First-principles data

Q: What does DFT-r2SCAN give for monoclinic Rb₄V₂O₇ (space group C2/m, #12)?
A: The conventional cell volume (26 atoms) is 516.9 Å³.

Task: estimate the r²SCAN+rVV10 result for HfTiSe3 (space group P-31m).
Answer: conventional cell volume (10 atoms) 218.2 Å³ and volume per atom 21.82 Å³

Task: estimate the DFT-r2SCAN result for orthorhombic Pt₃Mg (space group Cmmm, #65).
Answer: conventional cell volume 122.0 Å³ and number of atoms in the cell 8

Task: estimate the DFT-r2SCAN result for orthorhombic ScFe₂C₂ (space group Fddd, #70).
Answer: conventional cell volume (40 atoms) 412.0 Å³ and volume per atom 10.30 Å³

Q: What does r²SCAN0 give for cubic Ca₂₆MnO₂₇ (space group Fm3̄m, #225)?
A: The conventional cell volume is 2922 Å³ and the number of formula units Z is 4.

Q: What does DFT-HSE06 give for CuInTe2 (space group I-42d)?
A: The conventional cell volume is 489.3 Å³ and the number of formula units Z is 4.

Task: estimate the MACE-MPA-0 (machine-learned potential) result for La8Sn5Pb (space group I-4).
Answer: conventional cell volume 943.9 Å³ and number of formula units Z 2

Task: estimate the DFT-r2SCAN result for rhombohedral Ta₂Al₃Ti₂ (space group R3̄m, #166).
Answer: conventional cell volume (hexagonal axes, Z = 3) 344.6 Å³

Q: What does DFT (LDA) give for PtAgRu3 (space group R3m)?
A: The conventional cell volume (hexagonal axes) is 211.1 Å³ and the number of atoms in the cell is 15.

Task: estimate the SOGGA result for triclinic Li₂ZnSiSeSTe₂ (space group P1, #1).
Answer: conventional cell volume 188.2 Å³, number of formula units Z 1 and volume per atom 23.52 Å³

Task: estimate the r²SCAN+rVV10 result for triclinic C₁₅H₁₀N₂OS (space group P1̄, #2).
Answer: conventional cell volume (Z = 2) 613.1 Å³

Q: What does DFT-r2SCAN give for orthorhombic BaPt₂Sn (space group Pmmn, #59)?
A: The conventional cell volume is 207.5 Å³ and the number of formula units Z is 2.

Task: estimate the DFT-r2SCAN result for cubic CaTiO3 (space group Pm-3m).
Answer: conventional cell volume (Z = 1) 57.17 Å³

Q: What does DFT-r2SCAN give for Hf2PtNi (space group Amm2)?
A: The conventional cell volume is 139.6 Å³ and the number of formula units Z is 2.

Q: What does r²SCAN+rVV10 give for Hf3ZrSe6Te2 (space group Pm)?
A: The conventional cell volume is 324.2 Å³ and the number of formula units Z is 1.

Task: estimate the DFT-r2SCAN result for tetragonal UCo₂Si₂ (space group I4/mmm, #139).
Answer: conventional cell volume 147.8 Å³ and number of formula units Z 2

Q: What does DFT-r2SCAN give for D022 TaPt₃ (space group I4/mmm, #139)?
A: The conventional cell volume is 124.7 Å³ and the number of formula units Z is 2.

Q: What does HISS give for monoclinic Zr₄Ta₄SiGe₃ (space group Pm, #6)?
A: The conventional cell volume is 217.7 Å³, the number of formula units Z is 1 and the volume per atom is 18.14 Å³.

Task: estimate the DFT-r2SCAN result for full-Heusler Rh₂MnGe.
Answer: conventional cell volume 220.0 Å³ and number of atoms in the cell 16

Q: What does LAK give for cubic Cs₂RbAsF₆ (space group Fm3̄m, #225)?
A: The conventional cell volume (Z = 4) is 833.8 Å³.

Task: estimate the PET-MAD-S 1.6+D3(BJ) (machine-learned potential) result for monoclinic Hf₂PtSe₂S₂Te₂ (space group Cm, #8).
Answer: conventional cell volume (Z = 2) 443.1 Å³

Task: estimate the LAK result for alpha-magnesium hydride.
Answer: conventional cell volume 60.28 Å³ and number of formula units Z 2

Q: What does DFT-r2SCAN give for tetragonal WTc₂Si (space group P4/mmm, #123)?
A: The conventional cell volume (4 atoms) is 55.84 Å³.

Task: estimate the HSEsol result for trigonal Li₃O (space group P3̄1m, #162).
Answer: conventional cell volume 114.5 Å³ and number of atoms in the cell 8